crystal, symmetry, case, theory, result
Sr2PdCd3, Cm, spin-orbit: if heavy, "phonons alone in r2SCAN, at 300 K", "phonon-limited resistivity at 300 K in r2SCAN, with any correction for spin-orbit coupling 34.23 μΩ cm; mean free path of electrons at 300 K in r2SCAN, with any correction for spin-orbit coupling 5.1 nm"
Cs1 Ge2 Si2 Te4 Ti4, "Cmm2, orthorhombic", spin-orbit: if heavy, "the Boltzmann equation for a metal (on r2SCAN's electron-phonon coupling, with PBEsol's spin-orbit correction)", "phonon-limited resistivity at 300 K in r2SCAN, with any correction for spin-orbit coupling 28.33 μΩ cm; phonon-limited resistivity at 300 K along the best direction 18.76 μΩ cm; ratio of the highest to the lowest resistivity by direction 126.73; mean free path of electrons at 300 K in r2SCAN, with any correction for spin-orbit coupling 11.3 nm; Drude lifetime of the electrons at 300 K in r2SCAN, with any correction for spin-orbit coupling 25.5 fs; resistivity at 300 K of a square wire 8 nm wide in r2SCAN, with any correction for spin-orbit coupling 29.9 μΩ cm"